LaAu2O (P4/nmm) / r2SCAN meta-GGA / unit-cell volume: 164.3 Å³ / number of atoms in the cell: 8 / volume per atom: 20.54 Å³
La2PdAl7 (I4_1md) / r2SCAN meta-GGA / cell volume V (Z = 4): 829.2 Å³ / volume per atom: 20.73 Å³
Ti3Mo2Co (P4/mmm) / r2SCAN meta-GGA / cell volume (Z = 1): 89.55 Å³ / volume per atom: 14.92 Å³
Ru2CuAl6 (C2/m) / SevenNet-l3i5 (machine-learned potential) (remark: doubtful: it relaxed to a cell whose proportions differ from the given one's by over 8%) / unit cell volume (Z = 2): 252.4 Å³ / volume per atom: 14.02 Å³